MoPd2Au2 (#164) by DFT-HSE06 → density of states within about 0.2 eV of the Fermi level 0.627 states/eV per atom
Zr2CrAg (#123), biaxially strained by +2% in the (001) plane by vdW-DF3-opt2 → density of states within about 0.2 eV of the Fermi level 1.063 states/eV per atom, mean Fermi velocity 2.937 10⁵ m/s
BaPt3Ge2 (#191) by HSEsol (remark: doubtful) → density of states within about 0.2 eV of the Fermi level 0.543 states/eV per atom
Sn2Cd3Se2Te3 (R3m), on the lattice of Sn2Ge3Se2Te3 by AM05 → density of states within about 0.2 eV of the Fermi level 0.205 states/eV per atom
(100) CaCu9Cd2 surface (#127), 4.1 Å thick layer by DFT-PBEsol → density of states within about 0.2 eV of the Fermi level 0.424 states/eV per atom
Ta2Nb (#139) by HSE03+SOC → density of states within about 0.2 eV of the Fermi level 1.246 states/eV per atom, mean Fermi velocity 4.979 10⁵ m/s
ZrTe (#216) by MS2 → density of states within about 0.2 eV of the Fermi level 1.788 states/eV per atom, mean Fermi velocity 2.364 10⁵ m/s
P (#10) by DFT (LDA) → density of states within about 0.2 eV of the Fermi level 0.042 states/eV per atom